Calculated properties

cesium hexafluorophosphate [R-3, no. 148]
functional: r2SCAN+rVV10
unit cell volume (hexagonal axes): 365.8 Å³
number of atoms in the cell: 24

Zr3AlN [Cmcm, no. 63]
functional: r2SCAN
conventional cell volume: 349.8 Å³
number of atoms in the cell: 20

Ni6BSn2 [Fm-3m]
functional: HSE06
unit cell volume: 428.7 Å³
number of atoms in the cell: 36

SiSn [P6_3/mmc, no. 194]
functional: GFN1-xTB (tight binding)
unit-cell volume: 76.01 Å³
number of formula units Z: 2